{"formula": "ferroelectric lithium niobate", "sg": "R3c", "xc": "PBEsol", "lowest optical phonon at the zone centre (negative if imaginary) [cm⁻¹]": 147.9}
{"formula": "CaLa2Zn", "sg": "P4/mmm", "case": "+1.6% (100) biaxial strain, out-of-plane dimension fixed", "xc": "PBEsol", "lowest optical phonon at the zone centre (negative if imaginary) [cm⁻¹]": 72.38}
{"formula": "MgPSb3Si2Zn", "sg": "P1", "case": "uniaxially strained by +1.6% along [001]", "xc": "PBEsol", "lowest optical phonon at the zone centre (negative if imaginary) [cm⁻¹]": 53.06}
{"formula": "Se3TeY2", "sg": "P-4m2", "xc": "PBEsol", "lowest optical phonon at the zone centre (negative if imaginary) [cm⁻¹]": 67.45}